First-principles data

Crystal  Space group  System  Functional  Remark  Result
K3VO3S  P21/m  N on S's site, in the growth that favours it most  r2SCAN with HSE06 band edges  -  formation energy (charge +1, Fermi level at VBM) 1.89 eV; formation energy (charge 0, Fermi level at VBM) 2.63 eV; formation energy (charge -1, Fermi level at VBM) 4.84 eV
monoclinic yttrium(III) oxide  -  Ca atom occupying an Y lattice site, 4i site at (0.19, 0, 0.14), under the growth conditions most favorable for the defect  r2SCAN with HSE06 band edges  -  formation energy (charge 0, Fermi level at VBM) 1.65 eV; formation energy (charge -1, Fermi level at VBM) 2.48 eV
Na2PdO2  Immm  interstitial O, in the growth that favours it most  r2SCAN with HSE06 band edges  further charges may be stable  formation energy (charge 0, Fermi level at VBM) 0.84 eV; formation energy (charge -1, Fermi level at VBM) 2.51 eV; formation energy (charge -2, Fermi level at VBM) 5.74 eV
platinum(IV) sulfide  R-3m  Pt vacancy defect, in the growth limit that most favours this defect  r2SCAN+rVV10 with HSE06 band edges  -  formation energy (charge +2, Fermi level at VBM) 2.71 eV; formation energy (charge +1, Fermi level at VBM) 2.35 eV; formation energy (charge 0, Fermi level at VBM) 2.87 eV; formation energy (charge -1, Fermi level at VBM) 4.51 eV; formation energy (charge -2, Fermi level at VBM) 6.31 eV; formation energy (charge -3, Fermi level at VBM) 8.71 eV
BiMg2O2(PO4)  Pnma  Bi vacancy defect, in the growth limit that most favours this defect  r2SCAN with HSE06 band edges  -  formation energy (charge +2, Fermi level at VBM) 2.90 eV; formation energy (charge +1, Fermi level at VBM) 3.67 eV; formation energy (charge -2, Fermi level at VBM) 8.26 eV; formation energy (charge -3, Fermi level at VBM) 11.40 eV
Ga4TiO8  C2/m  O vacancy, site 4i at 0.17 0 0.22, in the growth that favours it most  r2SCAN with HSE06 band edges  further charges may be stable  formation energy (charge +2, Fermi level at VBM) -5.11 eV; formation energy (charge 0, Fermi level at VBM) 1.98 eV
trirutile-type magnesium ditantalate  -  N atom occupying an O lattice site, 4f position, fractional coordinates 0.31, 0.31, 0, optimal growth conditions for forming this defect  r2SCAN with HSE06 band edges  further charges may be stable  formation energy (charge 0, Fermi level at VBM) 2.49 eV; formation energy (charge -1, Fermi level at VBM) 3.89 eV
Lu5GaS9  P-1  S-on-Ga antisite, in the growth limit that most favours this defect  r2SCAN with HSE06 band edges  further charges may be stable  formation energy (charge +3, Fermi level at VBM) 0.44 eV; formation energy (charge +2, Fermi level at VBM) 0.76 eV; formation energy (charge +1, Fermi level at VBM) 1.02 eV; formation energy (charge 0, Fermi level at VBM) 1.89 eV; formation energy (charge -1, Fermi level at VBM) 3.33 eV
ordered Mg0.2Cd0.8Se  I-4  Se vacancy defect, Wyckoff position 2c at (0, 0.5, 0.25), growth conditions giving the defect its lowest formation energy  r2SCAN+rVV10 with HSE06 band edges  further charges may be stable  formation energy (charge +2, Fermi level at VBM) -0.60 eV; formation energy (charge +1, Fermi level at VBM) 0.90 eV; formation energy (charge 0, Fermi level at VBM) 1.57 eV
C6H6N4O3Pb  P-1  Pb vacancy, in equilibrium with the phases into which the crystal would decompose  r2SCAN+rVV10 with HSE06 band edges  further charges may be stable  formation energy (charge -2, Fermi level at VBM) 7.40 eV
Ti2Ni2AlBi  I-42d  Sb on Bi's site, in the growth that favours it most  r2SCAN with HSE06 band edges  Its formation energy is below zero at every Fermi level, so either the crystal takes up this defect in bulk, or a competing phase that would limit it isn't listed  formation energy (charge 0, Fermi level at VBM) -0.24 eV
RbYS2  R-3m  F atom occupying a S lattice site, in the growth limit that most favours this defect  r2SCAN+rVV10 with HSE06 band edges  -  formation energy (charge +1, Fermi level at VBM) -1.98 eV; formation energy (charge 0, Fermi level at VBM) 1.22 eV
Ag2Ta4O11  R-3c  H interstitial, equilibrated with the crystal's decomposition phases  r2SCAN with HSE06 band edges  -  formation energy (charge +1, Fermi level at VBM) -1.29 eV; formation energy (charge -1, Fermi level at VBM) 5.23 eV
Hg2P2Se6  C2/c  S atom occupying a Se lattice site, 8f site at (0.12, 0.42, 0.12), most favorable growth conditions for the defect  r2SCAN+rVV10 with HSE06 band edges  -  formation energy (charge 0, Fermi level at VBM) 0.06 eV; formation energy (charge -1, Fermi level at VBM) 2.60 eV; formation energy (charge -2, Fermi level at VBM) 3.93 eV
sphalerite zinc telluride  -  I atom occupying a Te lattice site, in the growth limit that most favours this defect  r2SCAN+rVV10 with HSE06 band edges  further charges may be stable  formation energy (charge +1, Fermi level at VBM) -0.42 eV; formation energy (charge -1, Fermi level at VBM) 4.08 eV
spinel Y2MgSe4  -  F atom occupying a Se lattice site, in the growth limit that most favours this defect  r2SCAN+rVV10 with HSE06 band edges  -  formation energy (charge +1, Fermi level at VBM) -0.75 eV; formation energy (charge 0, Fermi level at VBM) 1.38 eV
SrBe2N2  I4/mcm  Mn atom occupying a Be lattice site, in the growth limit that most favours this defect  r2SCAN with HSE06 band edges  further charges may be stable  formation energy (charge 0, Fermi level at VBM) 1.82 eV; formation energy (charge -1, Fermi level at VBM) 4.90 eV
scheelite-type SrZnF4  -  Li atom occupying a Sr lattice site, in the growth limit that most favours this defect  r2SCAN with HSE06 band edges  -  formation energy (charge +1, Fermi level at VBM) 1.74 eV; formation energy (charge 0, Fermi level at VBM) 2.63 eV; formation energy (charge -1, Fermi level at VBM) 3.60 eV
Rb2SrThS4  P2/m  Th vacancy defect, in the growth limit that most favours this defect  r2SCAN+rVV10 with HSE06 band edges  further charges may be stable  formation energy (charge -2, Fermi level at VBM) 6.51 eV; formation energy (charge -3, Fermi level at VBM) 7.94 eV; formation energy (charge -4, Fermi level at VBM) 10.47 eV
delafossite LaCuO2  R-3m  C atom occupying an O lattice site, in the growth limit that most favours this defect  r2SCAN with HSE06 band edges  -  formation energy (charge 0, Fermi level at VBM) 8.47 eV; formation energy (charge -1, Fermi level at VBM) 10.93 eV; formation energy (charge -2, Fermi level at VBM) 14.00 eV
Sr2Zr3O8  C2/m  Sr-on-Zr antisite, Wyckoff site 4h, x = 0, y = 0.26, z = 0.5, growth conditions giving the lowest defect formation energy  r2SCAN with HSE06 band edges  -  formation energy (charge +3, Fermi level at VBM) 2.68 eV; formation energy (charge +2, Fermi level at VBM) 3.15 eV; formation energy (charge +1, Fermi level at VBM) 4.09 eV; formation energy (charge 0, Fermi level at VBM) 5.07 eV; formation energy (charge -1, Fermi level at VBM) 5.39 eV; formation energy (charge -2, Fermi level at VBM) 7.05 eV
AgAl3As2Te2  P-4m2  As-on-Te antisite, in the growth limit that most favours this defect  r2SCAN+rVV10 with HSE06 band edges  -  formation energy (charge +1, Fermi level at VBM) 0.75 eV; formation energy (charge 0, Fermi level at VBM) 0.27 eV; formation energy (charge -1, Fermi level at VBM) 1.13 eV
ordered Mg0.75Zn0.25O  P-43m  F atom occupying an O lattice site, in the growth limit that most favours this defect  r2SCAN with HSE06 band edges  further charges may be stable  formation energy (charge +1, Fermi level at VBM) -2.47 eV
BiGaTeO6  P312  Pb on Bi's site, in the growth that favours it most  r2SCAN with HSE06 band edges  -  formation energy (charge 0, Fermi level at VBM) 0.91 eV; formation energy (charge -1, Fermi level at VBM) 1.92 eV
MgZn2(AsO4)2  P21/c  Mg-on-Zn antisite, in the growth limit that most favours this defect  r2SCAN with HSE06 band edges  -  formation energy (charge 0, Fermi level at VBM) -0.04 eV
In6MoO12  R-3  Sn atom occupying an In lattice site, in the growth limit that most favours this defect  r2SCAN with HSE06 band edges  further charges may be stable  formation energy (charge +1, Fermi level at VBM) -2.89 eV
stibnite antimony(III) sulfide  Pnma  Al atom occupying a Sb lattice site, Wyckoff position 4c at (0.35, 0.25, 0.96), growth conditions giving the defect its lowest formation energy  r2SCAN+rVV10 with HSE06 band edges  further charges may be stable  formation energy (charge 0, Fermi level at VBM) 0.68 eV; formation energy (charge -2, Fermi level at VBM) 3.73 eV
CsNaTe  P4/nmm  H interstitial, in the growth limit that most favours this defect  r2SCAN+rVV10 with HSE06 band edges  -  formation energy (charge +1, Fermi level at VBM) 0.65 eV; formation energy (charge 0, Fermi level at VBM) 2.52 eV; formation energy (charge -1, Fermi level at VBM) 3.60 eV
trigonal caesium bismuth bromide  -  Se atom occupying a Br lattice site, Wyckoff position 3e (0.5, 0, 0), at the chemical potential limit most favorable to the defect  r2SCAN+rVV10 with HSE06 band edges  -  formation energy (charge +3, Fermi level at VBM) 1.27 eV; formation energy (charge +2, Fermi level at VBM) 1.11 eV; formation energy (charge +1, Fermi level at VBM) 0.91 eV; formation energy (charge 0, Fermi level at VBM) 1.66 eV; formation energy (charge -1, Fermi level at VBM) 2.60 eV
Cu2MgO4  I41/a  Al atom occupying a Mg lattice site, equilibrated with the crystal's decomposition phases  r2SCAN with HSE06 band edges  -  formation energy (charge +1, Fermi level at VBM) -0.21 eV; formation energy (charge 0, Fermi level at VBM) 1.79 eV
beta-tricalcium dinitride  -  Li atom occupying a Ca lattice site, in the growth limit that most favours this defect  r2SCAN with HSE06 band edges  -  formation energy (charge +2, Fermi level at VBM) 0.63 eV; formation energy (charge -1, Fermi level at VBM) 2.57 eV
MgAs2  I4122  C atom occupying an As lattice site, in the growth limit that most favours this defect  r2SCAN with HSE06 band edges  -  formation energy (charge +1, Fermi level at VBM) 3.23 eV; formation energy (charge 0, Fermi level at VBM) 3.53 eV; formation energy (charge -1, Fermi level at VBM) 4.08 eV